{"compound": "Sc3Ni2Zn", "space_group": "P4/mmm, #123", "system": "+2.4% biaxial strain in the (100) plane", "method": "r2SCAN-L", "mean density of states in a window of roughly ±0.2 eV centred on EF [states/eV per atom]": 0.726, "strain-induced change in total energy [meV per atom]": 8.081, "avg. in-plane stress (+ = tension) [GPa]": 3.531}